compound; symmetry; theory; formation energy [eV/atom]
orthorhombic TlInCdGeTe4; #23; PET-MAD-S 1.6 (machine-learned potential); -0.3